{"compound": "PtLi8", "space_group": "I4/mmm", "method": "PBEsol", "conventional cell volume [Å³]": 305.4, "number of formula units Z": 2}
{"compound": "Ta8Ru3Mg", "space_group": "P4/mmm", "method": "PBEsol", "conventional cell volume (12 atoms) [Å³]": 200.5, "volume per atom [Å³]": 16.71}